Simulation summary

Q: What does r²SCAN give for monoclinic Zn2As2O7 in #15?
A: The ratio of bulk modulus to shear modulus is 1.91, the longitudinal wave velocity is 5.04 km s⁻¹, the shear sound velocity is 2.80 km s⁻¹, the average sound speed v_avg is 3.12 km s⁻¹, the T_Debye is 401 K and the κL,min is 1.1 W/m·K.

Task: estimate the r²SCAN result for cubic BiBaO3 in #225.
Answer: ratio of bulk modulus to shear modulus 2.00, longitudinal wave velocity 5.08 km s⁻¹, shear sound velocity 2.78 km s⁻¹, average sound speed v_avg 3.10 km s⁻¹, T_Debye 362 K and κL,min 0.91 W/m·K

Q: What does r²SCAN give for hexagonal Sc4C2BiP in #187 (remark: metallic, and in good metals electrons carry most of the heat)?
A: The ratio of bulk modulus to shear modulus is 1.76, the longitudinal wave velocity is 5.76 km s⁻¹, the shear sound velocity is 3.28 km s⁻¹, the average sound speed v_avg is 3.64 km s⁻¹, the T_Debye is 418 K and the κL,min is 1.0 W/m·K.

Task: estimate the r2SCAN+rVV10 result for orthorhombic AlSrSb in #62 (remark: metallic, and in good metals electrons carry most of the heat).
Answer: ratio of bulk modulus to shear modulus 1.74, longitudinal wave velocity 4.13 km s⁻¹, shear sound velocity 2.35 km s⁻¹, average sound speed v_avg 2.61 km s⁻¹, T_Debye 250 K and κL,min 0.51 W/m·K

Task: estimate the r²SCAN result for orthorhombic RuCoMg2P2 in #72 (remark: metallic, and in good metals electrons carry most of the heat).
Answer: ratio of bulk modulus to shear modulus 1.84, longitudinal wave velocity 6.59 km s⁻¹, shear sound velocity 3.70 km s⁻¹, average sound speed v_avg 4.11 km s⁻¹, T_Debye 500 K and κL,min 1.3 W/m·K

Q: What does r²SCAN give for monoclinic PrHF10B2 in #11?
A: The ratio of bulk modulus to shear modulus is 2.12, the longitudinal wave velocity is 4.48 km s⁻¹, the shear sound velocity is 2.41 km s⁻¹, the average sound speed v_avg is 2.69 km s⁻¹, the T_Debye is 348 K and the κL,min is 0.97 W/m·K.

Q: What does r²SCAN give for tetragonal In5RhNd in #123 (remark: metallic, and in good metals electrons carry most of the heat)?
A: The ratio of bulk modulus to shear modulus is 1.82, the longitudinal wave velocity is 4.00 km s⁻¹, the shear sound velocity is 2.25 km s⁻¹, the average sound speed v_avg is 2.50 km s⁻¹, the T_Debye is 260 K and the κL,min is 0.58 W/m·K.

Q: What does r²SCAN give for tetragonal SnGaPd6 in #123 (remark: metallic, and in good metals electrons carry most of the heat)?
A: The ratio of bulk modulus to shear modulus is 3.78, the longitudinal wave velocity is 4.55 km s⁻¹, the shear sound velocity is 2.01 km s⁻¹, the average sound speed v_avg is 2.27 km s⁻¹, the T_Debye is 272 K and the κL,min is 0.77 W/m·K.